Computed values

crystal; symmetry; functional; minimum first-shell coordination distance d_min of P [angstrom]; d_max from P to its first coordination shell [angstrom]
GaAl5P4As2; No. 8; r²SCAN; 2.359; 2.398